First-principles data

We ran PET-OMat-S (machine-learned potential) on VP2 (P6/mmm) and found that its volume of the conventional unit cell (3 atoms) is 39.09 Å³.